DFT results

Sr3Mg2Ag2Bi4 [P-3m1] | PET-MAD-S 1.6 (machine-learned potential) | bulk modulus B: 37 GPa
monoclinic CsMnFe2Br8 [Cm] | HSE06 | maximum absolute site-projected moment within Mn spheres: 4.47 μ_B | maximum absolute site-projected moment within Fe spheres: 3.91 μ_B | maximum absolute site-projected moment within Br spheres: 0.15 μ_B